We ran HSE on N on O's site next to Ti on Mg's site in MgO in Fm-3m and found that its binding energy of the complex for E_F = E_v + E_g/2 (positive = bound) is 2.18 eV, its binding energy of the complex for n-type limit, E_F = E_c (positive = bound) is 0.22 eV and its binding energy of the complex for neutral pair from neutral constituents (positive = bound) is 3.89 eV.
We ran G₀W₀@r2SCAN on Mg2ZnAs2 in P3m1 (start: r²SCAN) and found that its minimum over k of E_c(k) − E_v(k) in r2SCAN-based G0W0 is 1.63 eV and its G₀W₀/r²SCAN gap difference E_g(direct) − E_g(fundamental) is 0.23 eV.
We ran r²SCAN on tetragonal CrCuFeS4 in No. 91 and found that its V_zz at the Cu nucleus is -0.59 ×10²¹ V/m², its quadrupole asymmetry parameter for copper is 0.99, its Cu quadrupolar coupling magnitude is 3.13 MHz, its highest Cu NQR frequency is 1.81 MHz, its V_zz at the Fe nucleus is -11.7 ×10²¹ V/m² and its quadrupole asymmetry parameter for iron is 0.49.
We ran HSE on rhombohedral AlNa4O8Sc3 in No. 166 and found that its bandgap calculated with spin–orbit coupling (SOC) is 5.58 eV.
We ran r²SCAN on orthorhombic AuNaO2 in No. 63 and found that its avg. Bader charge (Na) is 0.89 e, its avg. Bader charge (Au) is 1.09 e and its avg. Bader charge (O) is -0.99 e.
When SnGeO3 in C2/c is calculated with r²SCAN, the volume is 14.6 Å3/atom.
We ran LAK on natalyite (NaO6Si2V) and found that its heat of formation is -2.87 eV per atom.
When trigonal BiCl6PbTl in No. 163 is calculated with r2SCAN shifted to the HSE06 gap + SOC, the refractive index extrapolated to infinite wavelength is 2.04, the high-frequency dielectric constant ε_∞ is 4.17, the refractive index n (λ = 589 nm) is 2.15, the Δn (long-wavelength limit) is 0.036, the birefringence at 589 nm is 0.036 and the reciprocal dispersive power is 11.
When tetragonal Au5PZr in No. 123 is calculated with GGA-PBEsol, the volume is 18.1 Å3/atom.
We ran r²SCAN on the silicon (111)/platinum silicide interface, with Ge segregation and found that its interfacial energy σ is 0.82 J/m^2.
We ran r²SCAN on monoclinic Au6Ba3CdMg3Zn2 in No. 5 and found that its density of electronic states g(E) within roughly 0.4 eV on either side of the Fermi level is 0.451 states/eV per atom and its energy of mixing ΔE_mix (reference states: BaMgAu2Zn and BaMgAu2Cd, both in space group C2) is 4.786 meV per atom.
We ran r²SCAN on tetragonal AsInO4 in No. 141 and found that its energy above the hull (EAH) is 36 meV per atom, its cohesive energy is 4.33 eV per atom and its ρ_calc is 5.82 g cm⁻³.